Calculated properties

Within r²SCAN+U, Mg14NiMnO16 (P4/mmm) is found to have a mean Bader atomic volume of magnesium of 4.5 Å3, a mean Bader atomic volume of nickel of 8.7 Å3, a mean Bader atomic volume of manganese of 8.9 Å3 and a mean Bader atomic volume of oxygen of 13.8 Å3. V4C3As (P6_3/mmc) was studied in DFT (r2SCAN), where its mean Bader atomic volume of vanadium equals 8.0 Å3, its mean Bader atomic volume of carbon equals 10.8 Å3 and its mean Bader atomic volume of arsenic equals 17.8 Å3. Within r²SCAN+U+rVV10, TlMn2SbCl8 (C2/m) is found to have a mean Bader atomic volume of thallium of 30.5 Å3, a mean Bader atomic volume of manganese of 14.2 Å3, a mean Bader atomic volume of antimony of 19.4 Å3 and a mean Bader atomic volume of chlorine of 31.9 Å3. LaPtTl (P-62m) was studied in DFT (r2SCAN), where its mean Bader atomic volume of lanthanum equals 21.9 Å3, its mean Bader atomic volume of platinum equals 26.8 Å3 and its mean Bader atomic volume of thallium equals 25.0 Å3. Within r²SCAN+rVV10, PtAuInTe3 (Cmcm) is found to have a mean Bader atomic volume of platinum of 21.4 Å3, a mean Bader atomic volume of gold of 23.9 Å3, a mean Bader atomic volume of indium of 20.9 Å3 and a mean Bader atomic volume of tellurium of 27.8 Å3. TiCo10B3 (Fm-3m) was studied in DFT (r2SCAN), where its mean Bader atomic volume of titanium equals 9.1 Å3, its mean Bader atomic volume of cobalt equals 10.8 Å3 and its mean Bader atomic volume of boron equals 7.5 Å3. Within DFT (r2SCAN), SrCaCu4Al2 (P-6m2) is found to have a mean Bader atomic volume of strontium of 21.6 Å3, a mean Bader atomic volume of calcium of 15.4 Å3, a mean Bader atomic volume of copper of 23.7 Å3 and a mean Bader atomic volume of aluminum of 14.9 Å3. Within DFT (r2SCAN), Sr2ZnIn4Ga3 (P-4m2) is found to have a mean Bader atomic volume of strontium of 21.0 Å3, a mean Bader atomic volume of zinc of 21.1 Å3, a mean Bader atomic volume of indium of 27.4 Å3 and a mean Bader atomic volume of gallium of 24.5 Å3.